| Formula | Space group | Theory | Conventional cell volume (hexagonal axes) [Å³] | Number of formula units Z |
|---|---|---|---|---|
| rhombohedral Al7 As7 Ga6 Mo1 P1 Sb6 | R3 | r²SCAN+rVV10 | 2123 | 3 |